Computed values

## PbZrO4 (P2/c)
GGA-PBEsol results
bulk modulus: 140 GPa

## AlH3 (Cmcm), at 300 K
r²SCAN results
median free path (heat carriers): 77 nm
median speed (heat carriers): 4.7 km/s
median lifetime (heat carriers): 17 ps

## Mg3Cd3SSe5 (P3m1)
PET-OMat-S (machine-learned potential) results
formation energy: -1.0 eV/atom

## Zr3Pd4 (R-3), (14-50) surface
r²SCAN results
work function: 4.0 eV

## face-centered cubic Ag (111)/hexagonal CdSe (0001)A interface
r2SCAN+rVV10 results
shortest distance across: 2.86 Å
interface dipole: 0.0515 eV

## shcherbinaite (V2O5)
r2SCAN+U+rVV10 results
density: 3.49 g/cm³
measured: density = 3.35 g/cm³ (orthorhombic, theoretical density)

## Ti3GeO8 (C222), vacant Ti site (VTi), Wyckoff position 4k (0.25, 0.25, 0.75), at the defect's most favourable chemical potential limit
r2SCAN with HSE06 band edges results
formation energy with Fermi level at valence band top (charge -4): 13.08 eV

## NiW0.625Mo0.375O4 (P2/c), random alloy
r2SCAN+U results
mixing energy: -0.2 meV/atom
interaction parameter: -0.006 eV per shared site
net spin moment: 0.00 μB/atom
density: 7.09 g/cm³
volume above Vegard's law: -0.1 %

## NiGa2Al6 (P-62m)
r²SCAN results
remark: without LO-TO splitting
highest zone-center phonon frequency: 330 cm-1

## Al2TiCl8 (C2/c)
r2SCAN+U+rVV10 results
mean on site force constant (Al): 261 N/m
mean on site force constant (Ti): 122 N/m
mean on site force constant (Cl): 101 N/m

## Fr3TiCl6 (C2/c)
r2SCAN+U+rVV10 results
electrons per atom (filled shells, Ti 3d): 2.4
electrons per atom (filled shells, Cl 3p): 5.6
band centre from the valence band top (filled shells, Cl 3p): -2.75 eV

## Ta2Sb2S7 (Imm2)
r2SCAN+rVV10 with HSE06 band edges results
p type limit above valence band: -0.17 eV

## Ce3N4 (I-43d), non-spin-polarized
r²SCAN results
volume: 15 Å³/atom

## Zr6RhBi (Pm-3)
r²SCAN results
states at Fermi level with spin-orbit coupling: 1.10 per eV per atom

## SrIr2InSn (P4/nmm)
r²SCAN results
electrons per atom (filled shells, Sn 5s): 1.4
band centre from the Fermi level (filled shells, Sn 5s): -8.19 eV
electrons per atom (filled shells, Sn 5p): 2.9
band centre from the Fermi level (filled shells, Sn 5p): -3.50 eV

## MgBeSe2 (Cm), calculated at 300 K
r²SCAN results
frequency below which heat is carried (50%): 59 cm-1
frequency below which heat is carried (90%): 132 cm-1

## ErPtSn (P-62m)
r²SCAN results
shear modulus: 61.3 GPa
Young's modulus: 158 GPa
Poisson ratio: 0.29
density: 12.6 g/cm³
hydrostatic bulk modulus: 124 GPa
universal anisotropy index: 0.16

## Y3MgPd2 (P4/mmm)
r²SCAN results
absorption of a small sphere in water (400 to 700 nm): 32 μm²/μm³
absorption of a small sphere in water (700 to 1350 nm): 7.2 μm²/μm³

## cubic Y2O3, N–vacancy complex (NO–VY)
PBE0 results
binding energy (positive if they attract) (N_O(+4) + v_Y(0) → N_O–v_Y(+4)): 4.73 eV
binding energy (positive if they attract) (N_O(+2) + v_Y(0) → N_O–v_Y(+2)): 5.57 eV
binding energy (positive if they attract) (N_O(+2) + v_Y(-1) → N_O–v_Y(+1)): 5.41 eV
binding energy (positive if they attract) (N_O(0) + v_Y(0) → N_O–v_Y(0)): 4.47 eV
binding energy (positive if they attract) (N_O(0) + v_Y(-3) → N_O–v_Y(-3)): 0.09 eV

## cubic Fe (100)/tetragonal TiAlN2 (001) [rock salt (100)] interface
r2SCAN+rVV10 results
work of separation: 4.67 J/m²
shortest distance across: 2.01 Å
contact potential: 2.15 eV

## LiMgAuSn (F-43m)
r²SCAN results
states at the Fermi level per eV per atom of its element (Au 5d): 0.055
states at the Fermi level per eV per atom of its element (Sn 5s): 0.059
states at the Fermi level per eV per atom of its element (Sn 5p): 0.14

## hexagonal BN (0001)/orthorhombic OsP2 (010) interface
r2SCAN+rVV10 results
work of separation: 0.343 J/m²
shortest distance across: 3.38 Å
interface dipole: -0.325 eV

## Zr2NiAl3 (R-3m)
r²SCAN results
elastic constant (C11): 253 GPa
elastic constant (C12): 68.1 GPa
elastic constant (C13): 69.9 GPa
elastic constant (C33): 259 GPa
elastic constant (C44): 98.6 GPa
elastic constant (C14): -4.0 GPa

## NdSmO2Cl2 (P4mm)
r²SCAN results
field gradient Vzz (O): -0.31 ×10²¹ V/m²
field gradient's asymmetry (O): 0.00
quadrupole coupling size (O): 0.192 MHz
highest NQR line (O): 0.058 MHz